First-principles data

crystal  space group  functional  result
CdZn3Se3Te  Cm  Stillinger-Weber (force field)  unit cell volume (16 atoms) 405.5 Å³
GaIn2Rh2Ru  I4/mmm  MS-PBEl  unit cell volume 370.7 Å³; number of formula units Z 4
HoCrO3 (holmium orthochromite)  Pnma  PBE+U  unit cell volume (Z = 4) 225.4 Å³; volume per atom 11.27 Å³
C4GeHfTi2  P3m1  LDA  cell volume 104.0 Å³; number of formula units Z 1
CdHgS4Zn2  P3m1  PBEsol  unit-cell volume 176.1 Å³; number of atoms in the cell 8
ReS3SeTi  R3m  BEEF-vdW  conventional cell volume (hexagonal axes, 18 atoms) 357.0 Å³
Cu2Sn2Y  P2_1/m  r2SCAN  unit cell volume (10 atoms) 202.2 Å³; volume per atom 20.22 Å³
Al3Pt2Y3  Pnma  r2SCAN  cell volume V (Z = 4) 681.6 Å³; volume per atom 21.30 Å³
Nb3Ta5  P4/mmm  PBEsol  cell volume V (8 atoms) 140.8 Å³; volume per atom 17.60 Å³
La3LuS4TeSe  P1  r2SCAN+D4+SOC  volume of the conventional unit cell (10 atoms) 324.1 Å³; volume per atom 32.41 Å³
Se4SnTi  P222_1  r2SCAN  cell volume V (12 atoms) 366.4 Å³
Li2NdSn  Fm-3m  r2SCAN  unit cell volume (Z = 4) 329.4 Å³; volume per atom 20.59 Å³